Simulation summary

compound; symmetry; functional; opposite-spin valence band edge below the VBM [eV]; conduction band edge splitting ΔE_c between spin channels [eV]
Rb3WF6; P4/mnc; r2SCAN+U; 3.95; 0.27
LiCr2AsO6; R3, no. 146; r2SCAN+U; 1.46; 0.45